Simulation summary

Cu2InGaO4 [R-3m] | PET-OMat-S+D3(BJ) (machine-learned potential) | volume of the unit cell (hexagonal axes) 300.0 Å³ | number of formula units Z 3
Zr2WMoAl12 [Pmmm, #47] | DFT-PBEsol | unit cell volume 255.1 Å³ | number of formula units Z 1 | volume per atom 15.95 Å³
MgAs2 [I4122, #98] | mBEEF | cell volume (12 atoms) 289.5 Å³
CuMg2O2F [R-3m, #166] | DFT (r2SCAN) | volume of the unit cell (hexagonal axes) 236.3 Å³ | number of formula units Z 3
Mg3ZnO [Pm-3m, #221] | r2SCAN-L | cell volume V 74.17 Å³ | number of atoms in the cell 5
VMo2 [Cmcm, #63] | PET-MAD-S 1.6 (machine-learned potential) | volume of the unit cell (12 atoms) 178.5 Å³
Mg6PtGa2 [P-62m, #189] | DFT (r2SCAN) | cell volume (Z = 1) 172.6 Å³ | volume per atom 19.18 Å³
BiSbSe3 [P21/m] | PBE+D3(BJ) | volume of the unit cell (Z = 2) 273.3 Å³ | volume per atom 27.33 Å³